DFT results

TaPCl10 [P-1]
functional: r²SCAN+rVV10
electron effective mass: 1.90 m₀

Ca4PAsI2 [P2/m]
functional: N12
remark: doubtful
electron effective mass: 0.45 m₀

Na2PbHf3O8 [R3m]
functional: DFT (r2SCAN)
electron effective mass: 1.80 m₀

CrRuF6 [R-3]
functional: r²SCAN+U
electron effective mass: 28.00 m₀

KNaZrS3 [C2/c]
functional: r²SCAN+rVV10
electron effective mass: 1.30 m₀

Tl6HgBr8 [R-3]
functional: r²SCAN+rVV10
electron effective mass: 0.82 m₀

BaAgAsS3 [C2/m]
functional: r²SCAN+rVV10
electron effective mass: 0.58 m₀

Ba3Sc(CO3)F7 [Cmcm]
functional: DFT (r2SCAN)
electron effective mass: 39.00 m₀